First-principles data

[HSE06] PtAgF6 (P-31c, trigonal): mean density of states in a window of roughly ±0.4 eV centred on E_F = 0.587 states/eV per atom
[PBEsol] In2CuO4 (P4/ncc) (remark: not the ground state): mean density of states in a window of roughly ±0.4 eV centred on E_F = 0.156 states/eV per atom, DOS spin polarization near E_F = 50.28 %, maximum spin magnetic moment on a single atom = 0.534 μ_B
[EV93] Y4Bi2AsTe (P2/m): mean density of states in a window of roughly ±0.4 eV centred on E_F = 0.318 states/eV per atom
[WC] Sc2PdPt3Zn3 (Cm, monoclinic): mean density of states in a window of roughly ±0.4 eV centred on E_F = 0.339 states/eV per atom
[r2SCAN] Bi2VO5 (Cmc21): mean density of states in a window of roughly ±0.4 eV centred on E_F = 0.157 states/eV per atom, DOS spin polarization near E_F = 98.70 %, maximum spin magnetic moment on a single atom = 0.795 μ_B
[r2SCAN+D3(BJ)-ATM] SrAgAl2Si (Imm2, orthorhombic): mean density of states in a window of roughly ±0.4 eV centred on E_F = 0.213 states/eV per atom
[HISS] Au8InSn2 (C2/m, monoclinic), (001) plane strained biaxially by -0.75%: mean density of states in a window of roughly ±0.4 eV centred on E_F = 0.258 states/eV per atom
[PBEsol] SrCaPdNiAs4 (P1, triclinic), +1% axial strain along [100] at fixed cross-section: mean density of states in a window of roughly ±0.4 eV centred on E_F = 0.377 states/eV per atom, strain energy E_s = 0.619 meV atom⁻¹, σ (uniaxial, tension positive) = 1.082 GPa
[HSE06] RbIn4 (I4/mmm, tetragonal), neutral antisite In on the Rb sublattice, 25-atom simulation cell: mean density of states in a window of roughly ±0.4 eV centred on E_F = 0.316 states/eV per atom
[v2-sregTM] V6MoFe (Pm-3, cubic): mean density of states in a window of roughly ±0.4 eV centred on E_F = 1.090 states/eV per atom
[HSE06] TiGaAl (I41/amd, tetragonal), Zr substitutional on Ti, 1-in-8 replacement: mean density of states in a window of roughly ±0.4 eV centred on E_F = 0.318 states/eV per atom
[HISS] Mo2Ge (P-31m, trigonal): mean density of states in a window of roughly ±0.4 eV centred on E_F = 0.365 states/eV per atom